First-principles data

With GGA-PBEsol, we obtain for the point defect v$_{Cu}^{×}$ in Pt$_2$CuZn (R-3m, No. 166) (36 atoms/cell) (remark: doubtful: it relaxed to a cell whose proportions differ from the given one's by over 8%) a DOS within ~0.4 eV of E$_F$ of 0.480 states/eV per atom.
With diffusion Monte Carlo on cohesion (with LDA's fixed nodes), we obtain for CaCTeO$_5$ (Pbca, No. 61) a DMC cohesive energy of 5.06 eV per atom.
Calculations on Nb$_3$TaRu$_4$ (P4/mmm, No. 123) with GGA-PBEsol yield an atomic volume of 15.6 Å³/atom.
With MS-PBEl, we obtain for Ga$_2$SnBi$_2$ (I4/mmm, No. 139) an optical reflectance for 589 nm light of 84.07 %, a refractive index n (λ = 589 nm) of 1.967, an optical constant k at λ = 589 nm of 6.371, a refractive index n (λ = 193 nm) of 0.334 and an optical constant k at λ = 193 nm of 2.114.